Computed values

Compound	Space group	Case	Functional	Remark	Top optical phonon [cm⁻¹]
Mg$_{2}$SSe	R$\bar{3}$m	(0001) in-plane biaxial strain of +1%	PET-OMAD-S+D3(BJ) (machine-learned potential)	without LO-TO splitting	344
AgZn2InO4	I-42m	-1% uniaxial strain along [110]	r²SCAN	without LO-TO splitting	577
ZrVAl$_{2}$	I4/mmm	at the lattice parameters of TiVAl$_{2}$	r²SCAN	without LO-TO splitting	375
K2NiF4-type calcium orthosilicate	-	+4.5% [001]/[100] shear strain	vdW-DF3-opt1	without LO-TO splitting	743